{"compound": "La₂Ti₂O₇", "space_group": "P2₁, monoclinic", "method": "HSE06", "cell volume V [Å³]": 557.0, "number of atoms in the cell": 44}
{"compound": "Pb₂BeS₃", "space_group": "Immm, orthorhombic", "method": "rVV10+SOC", "volume of the conventional unit cell [Å³]": 267.3, "number of atoms in the cell": 12}
{"compound": "BaTm₂ZnO₅", "space_group": "Pnma, orthorhombic", "method": "r²SCAN0", "volume of the unit cell [Å³]": 472.0, "number of atoms in the cell": 36}
{"compound": "TiV₇O₁₆", "space_group": "P1, triclinic", "method": "PBEsol", "conventional cell volume [Å³]": 240.9, "number of formula units Z": 1, "volume per atom [Å³]": 10.04}
{"compound": "rock-salt CaS", "space_group": "Fm-3m, cubic", "method": "LAK", "cell volume V (8 atoms) [Å³]": 188.5}
{"compound": "CaIrB", "space_group": "C2/m, monoclinic", "method": "r²SCAN", "cell volume V [Å³]": 204.2, "number of atoms in the cell": 12, "volume per atom [Å³]": 17.02}
{"compound": "CaMgO₂", "space_group": "Cmc2₁, orthorhombic", "method": "r²SCAN", "conventional cell volume [Å³]": 2043, "number of atoms in the cell": 160}
{"compound": "RhPt₅Ru₄", "space_group": "P4/mmm, tetragonal", "method": "r²SCAN", "volume of the conventional unit cell [Å³]": 143.8, "number of formula units Z": 1}